Computed values

formula; symmetry; method; result
B20 CoSi; P213; DFT-PBE; "volume of the conventional unit cell 87.59 Å³; number of atoms in the cell 8"
rhombohedral CS14; No. 166; HSE06+D3; unit cell volume (hexagonal axes, Z = 3) 1256 Å³
Co2NiAg; I4/mmm; DFT-PBEsol; "unit-cell volume 96.00 Å³; number of formula units Z 2"
Pd38Zn6As; Amm2; DFT (LDA); unit cell volume (90 atoms) 1269 Å³